Calculated properties

When ordered Ga0.125Al0.875N (Cm, monoclinic) is calculated with derived from a search for surface states (r2SCAN) (remark: may differ on a face or cut of like energy), the surface-to-bulk band gap ratio (semilocal DFT) is 67 %. We ran r2SCAN+U on NaCaFe2Si4O12 (P1) and found that its Weiss temperature θ_W is 23 K. We ran r2SCAN on Gd3La13O24 (C2, monoclinic) and found that its electron effective mass m_e* at 17° from a is 0.76 m0 and its m_e* perpendicular to that axis is 0.73 m0. We ran r2SCAN on ordered MgRh2Sn0.5Ge0.5 (P4/mmm, tetragonal) and found that its interband part of Im ε(ω) at a photon energy of 3 eV is 12 and its interband part of Im ε(ω) at a photon energy of 5 eV is 10.